MgYNO [#26] by hybrid DFT (HSE06) => volume of the conventional unit cell 114.3 Å³, number of formula units Z 2, volume per atom 14.29 Å³